DFT results

parkerite-type Bi2Ni3Se2; r²SCAN; N(EF) with SOC 0.40 per eV per atom
Au3SrSi (#129); r²SCAN; N(EF) with SOC 0.44 per eV per atom
CrRhIr (I4mm); r²SCAN; N(EF) with SOC 0.86 per eV per atom; cohesive energy with SOC 5.20 eV per atom
Pd2Sr3Sb3 (#63); r2SCAN+rVV10; N(EF) with SOC 0.28 per eV per atom
Zn3Au3Cu2 (#189); r²SCAN; N(EF) with SOC 0.27 per eV per atom
W2Y2Si2C (#12); r²SCAN; N(EF) with SOC 0.23 per eV per atom; cohesive energy with SOC 6.35 eV per atom
Al4InPt3Y2 (#115); r²SCAN; N(EF) with SOC 0.50 per eV per atom
SnCuLa2 (#11); r²SCAN; N(EF) with SOC 0.59 per eV per atom
Ba4LaTa3O12 (Im-3m); r²SCAN; N(EF) with SOC 0.27 per eV per atom
IrMoTa2 (#225); r²SCAN; N(EF) with SOC 0.64 per eV per atom
Sc6Mg5Sb (Cmmm); r²SCAN; N(EF) with SOC 0.77 per eV per atom
ordered Hf0.5Zr0.5TiAs (#107); r²SCAN; N(EF) with SOC 0.45 per eV per atom
Al2Au3Cu3 (#71); r²SCAN; N(EF) with SOC 0.29 per eV per atom
Pt2Mg8Ge (#71); r²SCAN; N(EF) with SOC 0.36 per eV per atom
Bi2AsSe (#166); r2SCAN+rVV10; N(EF) with SOC 0.44 per eV per atom
SnPd7P2Te2 (#139); r²SCAN; N(EF) with SOC 0.33 per eV per atom
Au2BiSb (Pmmn); r2SCAN+rVV10; N(EF) with SOC 0.40 per eV per atom
Mg5Ir3 (Cmmm); r²SCAN; N(EF) with SOC 0.27 per eV per atom; cohesive energy with SOC 3.75 eV per atom
PtLa6As2S3 (#12); r2SCAN+rVV10; N(EF) with SOC 0.61 per eV per atom
PtNi6V (#187); r²SCAN; N(EF) with SOC 1.05 per eV per atom; cohesive energy with SOC 4.73 eV per atom
BaTeSe2 (Pm); r2SCAN+rVV10; N(EF) with SOC 0.04 per eV per atom
PbIr2Y5 (#140); r²SCAN; N(EF) with SOC 0.86 per eV per atom
ordered Ta0.5Nb0.5Se2 (#12); r2SCAN+rVV10; N(EF) with SOC 0.59 per eV per atom
ordered Hf0.25Ti0.75 (#63); r²SCAN; N(EF) with SOC 0.80 per eV per atom; cohesive energy with SOC 4.95 eV per atom
HgAg2Rb3F9 (#164); r²SCAN; N(EF) with SOC 0.11 per eV per atom
GdAuSi (P63/mmc); r²SCAN; N(EF) with SOC 0.33 per eV per atom
VNb6Ta (#65); r²SCAN; N(EF) with SOC 1.23 per eV per atom; cohesive energy with SOC 6.26 eV per atom
HfTi2Pd4As4 (Pm); r²SCAN; N(EF) with SOC 0.14 per eV per atom
Ir2Ni5V2 (#2); r²SCAN; N(EF) with SOC 0.99 per eV per atom; cohesive energy with SOC 5.20 eV per atom
Ag2Au7In2 (Immm); r²SCAN; N(EF) with SOC 0.30 per eV per atom
BiZr8 (#139); r²SCAN; N(EF) with SOC 1.10 per eV per atom
Sc3CoIr2 (P-3m1); r²SCAN; N(EF) with SOC 0.27 per eV per atom; cohesive energy with SOC 5.78 eV per atom